Simulation summary

monoclinic Ba3MgZn2Cu6 (C2/m) by r²SCAN => cell volume (24 atoms) 554.5 Å³, volume per atom 23.11 Å³
orthorhombic Ti2GeWN6 (Pna21) by r²SCAN => cell volume 435.6 Å³, number of formula units Z 4, volume per atom 10.89 Å³